First-principles data

Task: estimate the r2SCAN result for Al2Se3 (dialuminum triselenide) (#9) (remark: signs depend on the cell's orientation).
Answer: electrons' part of the Pockels coefficient (r33) 1.19 pm/V, electrons' part of the Pockels coefficient (r13) -0.77 pm/V, electrons' part of the Pockels coefficient (r51) -0.75 pm/V, electrons' part of the Pockels coefficient (r42) -0.52 pm/V, electrons' part of the Pockels coefficient (r23) -0.53 pm/V and electrons' part of the Pockels coefficient (r53) 0.21 pm/V

Q: What does r2SCAN give for Cu1 Sb1 Yb1 (#194)?
A: The unscreened plasma energy of free electrons is 2.02 eV, the least unscreened plasma energy over polarisations is 1.02 eV, the lowest plasmon is 13.60 eV, the sunlight absorbed by an opaque piece is 56 %, the daylight through a 10 nm film is 19 % and the width of hyperbolic range is 0.00 eV.

Q: What does r2SCAN+rVV10 give for Ag1 La1 Pb1 Te3 (#11)?
A: The calculated least direct gap with spin-orbit coupling is 1.28 eV.

Task: estimate the r2SCAN result for AlZrF7 (P21/c).
Answer: magnetic moment 0.00 μB/atom

Task: estimate the r2SCAN+rVV10 result for Pm-3m RuAl(110) on Pnma GdAlO3(100).
Answer: shortest distance across 1.95 Å and interface dipole 1.06 eV

Task: estimate the r2SCAN shifted to the HSE06 gap result for Ba1 Ca1 O48 P12 Zr8 (#2).
Answer: refractive index at 589 nm (at 38° from c) 1.68, refractive index at 589 nm (nearly perpendicular to the bc plane) 1.68 and refractive index at 589 nm (at 32° from b) 1.69

Q: What does r2SCAN give for K2PdH4 (I4/mmm)?
A: The highest polar longitudinal frequency is 1606 cm-1.

Q: What does r2SCAN give for La1 Mg5 (#65)?
A: The mean Bader basin volume (La) is 31.8 Å³ and the mean Bader basin volume (Mg) is 24.6 Å³.

Task: estimate the BEEF-vdW result for the neutral point defect V_{Nb} in K2NbCl6 (potassium hexachloroniobate(IV)) (#128) (36-atom host supercell).
Answer: density of states within about 0.4 eV of the Fermi level 0.515 states/eV per atom

Q: What does r2SCAN give for Ba1 Ga1 La1 O4 (#19)?
A: The rms displacement along one axis at 0 K (Ba) is 0.038 Å, the rms displacement along one axis at 0 K (La) is 0.033 Å, the rms displacement along one axis at 0 K (Ga) is 0.037 Å and the rms displacement along one axis at 0 K (O) is 0.063 Å.

Q: What does r2SCAN+D3 give for CsCl-type caesium bromide?
A: The volume is 39.3 Å³/atom.

Q: What does r2SCAN give for Cs3(CN)2Cl (P-3m1)?
A: The magnetic moment is 0.00 μB/atom.

Task: estimate the r2SCAN result for Be1 Cd3 Se2 Te2 (#25).
Answer: lowest optical phonon at the zone centre (negative if imaginary) 29.75 cm⁻¹

Task: estimate the r2SCAN result for Ag2 Pt1 Zn5 (#139).
Answer: bulk modulus 124 GPa

Task: estimate the r2SCAN+rVV10 result for I4/mmm TiAl3(101) on Fm-3m NdSb(100).
Answer: work of separation 1.67 J/m², shortest distance across 2.60 Å and contact potential 0.51 eV

Q: What does HSE06+SOC give for mobile electrons in Hf1 S4 Sr2 (#55)?
A: The Seebeck coefficient at 600 K (doping 1e+18 per cm³) is -586 μV/K, the Seebeck coefficient at 600 K (doping 1e+19 per cm³) is -389 μV/K, the Seebeck coefficient at 600 K (doping 1e+20 per cm³) is -207 μV/K and the Seebeck coefficient at 600 K (doping 1e+21 per cm³) is -71 μV/K.

Q: What does r2SCAN give for O4 Sr2 Tc1 (#139) (300 K)?
A: The lattice thermal conductivity is 5.9 W/(m K), the isotopically pure lattice thermal conductivity is 5.9 W/(m K), the lattice thermal conductivity in 100 nm grains is 4.2 W/(m K), the lattice thermal diffusivity is 2.4 mm²/s, the isochoric heat capacity is 2.44 MJ/(m³ K) and the heat capacity weighted anharmonic linewidth percent of frequency is 2.7.

Q: What does r2SCAN give for O4 Pb1 Sn1 Sr1 (#63) (remark: doubtful)?
A: The electron effective mass is 0.51 m_e.

Q: What does PBEsol+SOC give for C3 Cr2 Ta2 (#12)?
A: The density of states within about 0.2 eV of the Fermi level is 0.480 states/eV per atom.

Q: What does WC give for H5 In1 Rb2 (#107)?
A: The formation energy is -0.15 eV/atom.

Task: estimate the r2SCAN result for B3 Fe5 (#140).
Answer: energy above competing phases 12 meV/atom and states at Fermi level 0.46 per eV per atom

Q: What does PET-OMat-S (machine-learned potential) give for Co2 Er3 Zn1 (#123)?
A: The formation energy is -0.25 eV/atom.

Task: estimate the HSE06 result for MnScO3 (R3m).
Answer: calculated band gap 2.56 eV

Q: What does r2SCAN+rVV10 give for RbAc2AlS5 (I4/mcm)?
A: The mean Bader basin volume (Rb) is 25.9 Å³, the mean Bader basin volume (Al) is 5.0 Å³, the mean Bader basin volume (Ac) is 23.8 Å³ and the mean Bader basin volume (S) is 31.3 Å³.